{"formula": "cubic VSi", "sg": "#198", "xc": "PET-OMAD-S (machine-learned potential)", "volume of the conventional unit cell (8 atoms) [Å³]": 103.6, "volume per atom [Å³]": 12.95}
{"formula": "tetragonal Y6Ag3AuIn2", "sg": "#107", "xc": "HSEsol", "volume of the conventional unit cell (Z = 2) [Å³]": 576.1, "volume per atom [Å³]": 24.01}
{"formula": "BaIn2Te2S2", "sg": "Cccm", "xc": "r2SCAN+rVV10", "volume of the conventional unit cell (28 atoms) [Å³]": 933.2}
{"formula": "monoclinic LiAg3Ge2O6", "sg": "#4", "xc": "PBEsol", "volume of the conventional unit cell [Å³]": 319.0, "number of atoms in the cell": 24}
{"formula": "monoclinic ScTaO4", "sg": "#4", "xc": "MACE-MPA-0 (machine-learned potential)", "volume of the conventional unit cell [Å³]": 134.4, "number of formula units Z": 2}
{"formula": "La5ScMg2", "sg": "I4/mmm", "xc": "r²SCAN", "volume of the conventional unit cell (16 atoms) [Å³]": 524.5}
{"formula": "monoclinic Y3ONS2", "sg": "#12", "xc": "r²SCAN", "volume of the conventional unit cell [Å³]": 543.5, "number of atoms in the cell": 28}
{"formula": "trigonal Hf3SSe4Te", "sg": "#156", "xc": "rVV10", "volume of the conventional unit cell [Å³]": 235.1, "number of atoms in the cell": 9}
{"formula": "tetragonal CsLiCdSe2", "sg": "#119", "xc": "PBEsol+D3(BJ)", "volume of the conventional unit cell [Å³]": 258.4, "number of atoms in the cell": 10}
{"formula": "hexagonal MgPtGa", "sg": "#194", "xc": "PBEsol", "volume of the conventional unit cell [Å³]": 95.76, "number of formula units Z": 2}
{"formula": "orthorhombic NaBiZr2O6", "sg": "#44", "xc": "r²SCAN", "volume of the conventional unit cell [Å³]": 268.9, "number of formula units Z": 2}
{"formula": "ThRh2", "sg": "P63/mmc", "xc": "r²SCAN", "volume of the conventional unit cell [Å³]": 113.6, "number of formula units Z": 2}
{"formula": "MnFeNi6", "sg": "P-6m2", "xc": "r²SCAN", "volume of the conventional unit cell [Å³]": 87.92, "number of atoms in the cell": 8}
{"formula": "Heusler Ru2HfSn", "xc": "vdW-DF3-opt2", "volume of the conventional unit cell (Z = 4) [Å³]": 262.2}
{"formula": "rhombohedral CoCuNiSi3", "sg": "#160", "xc": "PBEsol", "volume of the conventional unit cell (hexagonal axes, 18 atoms) [Å³]": 230.6}
{"formula": "Sc3P2", "sg": "Pnma", "xc": "r²SCAN", "volume of the conventional unit cell (Z = 4) [Å³]": 378.0}
{"formula": "orthorhombic In2BiSbO8", "sg": "#71", "xc": "r²SCAN", "volume of the conventional unit cell (Z = 2) [Å³]": 308.7}
{"formula": "triclinic C18H10CrN2O6", "sg": "#2", "xc": "r2SCAN+rVV10", "volume of the conventional unit cell [Å³]": 805.9, "number of formula units Z": 2}
{"formula": "NaInSe2", "sg": "P-3m1", "xc": "r²SCAN", "volume of the conventional unit cell [Å³]": 96.66, "number of formula units Z": 1}
{"formula": "Mn2CuAl", "sg": "Fm-3m", "xc": "r²SCAN", "volume of the conventional unit cell (Z = 4) [Å³]": 217.1, "volume per atom [Å³]": 13.57}
{"formula": "trigonal TiTa5C6", "sg": "#164", "xc": "PET-OMAD-S (machine-learned potential)", "volume of the conventional unit cell [Å³]": 129.3, "number of atoms in the cell": 12}
{"formula": "tetragonal Ru2CoPt4Cu", "sg": "#123", "xc": "HISS", "remark": "doubtful", "volume of the conventional unit cell (Z = 1) [Å³]": 116.8}
{"formula": "hexagonal YInCO", "sg": "#186", "xc": "AM05", "volume of the conventional unit cell (Z = 2) [Å³]": 123.0}
{"formula": "rhombohedral InCu3O2", "sg": "#166", "xc": "PBEsol", "volume of the conventional unit cell (hexagonal axes, 18 atoms) [Å³]": 277.0}